Computed values

ordered PbS0.2Te0.8 in C2/m by HSE06 -> cell volume (20 atoms) 656.7 Å³, volume per atom 32.84 Å³
CuBr3 in R-3m by PET-OMAD-S (machine-learned potential) -> unit cell volume (hexagonal axes) 302.9 Å³, number of atoms in the cell 12, volume per atom 25.24 Å³
NiCdO4 in Imma by LDA -> unit cell volume (Z = 4) 336.8 Å³
SnSrS3 in Pnma by r²SCAN+rVV10 -> unit cell volume 451.8 Å³, number of formula units Z 4
Ta3YLa2O12 in C2/c by r2SCAN -> unit cell volume 957.6 Å³, number of atoms in the cell 72
In2HgS4 thiospinel by PBEsol -> conventional cell volume (56 atoms) 1286 Å³
B2 IrAl in Pm-3m by SevenNet-l3i5 (machine-learned potential) -> unit cell volume 27.46 Å³, number of atoms in the cell 2, volume per atom 13.73 Å³
IrTlCs2F6 in Fm-3m by r2SCAN -> volume of the conventional unit cell 800.4 Å³, number of formula units Z 4
Cd2Zn3S5 in R3m by WC -> unit cell volume (hexagonal axes) 636.2 Å³, number of atoms in the cell 30
Al5As3Se3 in Pmm2 by HSE06 -> cell volume (11 atoms) 265.9 Å³
Pb2NaKO3 in P222_1 by r2SCAN -> unit cell volume 540.1 Å³, number of formula units Z 4
PdTe5 in P2/m by PET-OMAD-S (machine-learned potential) -> unit-cell volume 164.9 Å³, number of formula units Z 1
FeRuBi2O6 in R3 by SevenNet-0 (machine-learned potential) -> unit cell volume (hexagonal axes, Z = 3) 394.8 Å³
Al2Be2Cu2Co3 in I4mm by r2SCAN -> cell volume (Z = 2) 186.5 Å³
InSc2Y3N6 in P3m1 by PET-OMAD-S (machine-learned potential) -> unit cell volume 155.1 Å³, number of atoms in the cell 12
WCu2Pt in P4/mmm by PBE -> cell volume 56.35 Å³, number of formula units Z 1, volume per atom 14.09 Å³
C7H4Cl2Se in P21/m by r²SCAN+D3(BJ) -> unit-cell volume 376.1 Å³, number of atoms in the cell 28
ReWTa2 in Fm-3m by r2SCAN -> cell volume (Z = 4) 263.5 Å³
GaInCuLiTe4 in I-4 by r²SCAN+rVV10 -> volume of the conventional unit cell (Z = 2) 472.8 Å³
ReO3-type ZrCaF6 by r2SCAN -> unit cell volume (32 atoms) 621.3 Å³
FeMnBiSrO6 in R3 by r2SCAN -> unit cell volume (hexagonal axes, Z = 3) 347.4 Å³
CuBSeS in Pna2_1 by r2SCAN -> unit-cell volume (16 atoms) 248.3 Å³, volume per atom 15.52 Å³
In3Zn7Mg2Li3Se2S13 in P1 by r²SCAN+rVV10 -> cell volume 641.4 Å³, number of formula units Z 1
HfGeO4 in Cmmm by WC -> conventional cell volume 133.3 Å³, number of formula units Z 2